Calculated properties

When Sr8Sn8HF31 (space group P1) is calculated with r²SCAN+rVV10, the unit cell volume (Z = 1) is 760.8 Å³ and the volume per atom is 15.85 Å³.
We ran r²SCAN+SOC on ZrPd6Sb (space group P4/mmm) and found that its unit cell volume (8 atoms) is 129.0 Å³ and its volume per atom is 16.13 Å³.
We ran GGA-PBEsol on ZnSnS (space group P3m1) and found that its unit cell volume is 60.13 Å³ and its number of atoms in the cell is 3.
We ran r²SCAN on ScAlN2 (space group C2/m) and found that its unit cell volume is 159.3 Å³, its number of atoms in the cell is 16 and its volume per atom is 9.954 Å³.